Simulation summary

According to r2SCAN+rVV10, amorphous Si₂₅As₇Sb₁₀Se₅₈ (at.%) (remark: a learned potential made the glass; this method failed its lab check; its conductivities tend to be low) has a harmonic (Allen-Feldman) thermal conductivity at 600 K of 0.147 W/(m K).
According to r2SCAN+rVV10, triclinic C₈H₈Cl₂N₄ in No. 2 has an electron effective mass mn* (density of states) of 4.7 m₀, a CB effective density of states at 300 K of 2.6e+20 cm^-3, a spacing of the two lowest CBs of 0.20 eV, a hole effective mass of 3.5 m₀, a density of states effective mass of holes of 3.2 m₀ and a valence band effective density of states Nv at 300 K of 1.4e+20 cm^-3.
According to r2SCAN+rVV10, orthorhombic dilanthanum tritelluride (La₂Te₃) in No. 62 has a net magnetization of 0.00 Bohr magnetons per atom.
At the r²SCAN level, tetragonal InSrBa₂ in No. 82 shows a principal EFG component Vzz at the Sr site of 4.31 ×10²¹ V/m², an asymmetry parameter η of the Sr EFG tensor of 0.91, an abs(CQ) for Sr of 31.8 MHz, a highest Sr NQR frequency of 4.93 MHz, a principal EFG component Vzz at the In site of 5.03 ×10²¹ V/m² and an asymmetry parameter η of the In EFG tensor of 0.42.
At the r²SCAN level, orthorhombic AlZr₃O in No. 63 shows a phonon energy at 50% accumulation of the 77 K electrical resistivity of 17 meV.
At the PET-OMat-S (machine-learned potential) level, Sr4Sn2SiGe3 in Cm shows a volume of 28.5 Å³/atom.
At the r²SCAN level, orthorhombic Cd₂Ba (1 1 0) in No. 74 (8.8 Å thick) shows a N(E) within ~0.2 eV of EF of 0.843 states/eV per atom.
According to r²SCAN, orthorhombic Zn₂Ag₉Sr₃ in No. 71 has a σ_abs/V for a small spherical nanoparticle in water at λ = 400–700 nm of 27 μm²/μm³ and a σ_abs/V for a small spherical nanoparticle in water at λ = 700–1350 nm of 3.7 μm²/μm³.
According to r²SCAN, amorphous Si₀.₆₈La₀.₂₆Ti₀.₀₆O₁.₀₈N₀.₅₃ (remark: a learned potential made the glass) has a formation energy per atom (ΔEf) of -2.483 eV atom⁻¹.
According to r2SCAN+rVV10 shifted to the HSE06 gap, AgXeF9 in I4/m has a refractive index in the long-wavelength limit of 1.75, a high-frequency dielectric constant of 3.08, a refractive index at a wavelength of 589 nm of 1.80, a long-wavelength birefringence of 0.021, a Δn at 589 nm of 0.030 and an Abbe coefficient of 24.
According to r2SCAN+rVV10 shifted to the HSE06 gap, monoclinic C₁₅H₆F₄INO in No. 4 has a refractive index in the long-wavelength limit of 1.87, a high-frequency dielectric constant of 3.49, a refractive index at a wavelength of 589 nm of 1.94, a long-wavelength birefringence of 0.247, a Δn at 589 nm of 0.285 and an Abbe coefficient of 15.
At the r²SCAN level, orthorhombic Ga₄Cu₅Mg₂ in No. 69 shows a bandwidth of hyperbolic dispersion of 0.00 eV and a mean imaginary part of the interband dielectric function from 800 to 2500 nm of 47.